Calculations on Nd₁₅Bi₂O₄(AsO₄)₁₅ (#1) with r²SCAN (remark: 4f moments left out) yield a magnetic moment of 0.00 μB/formula unit.

Calculations on NiPdSi₂ (#26) with r²SCAN yield a magnetic moment of 0.00 μB/formula unit.

With r²SCAN, we obtain for RbKAu4 (F-43m) a magnetic moment of 0.00 μB/formula unit.

With r²SCANh, we obtain for BaMg₃GeN₄ (#8) a magnetic moment of 0.00 μB/formula unit.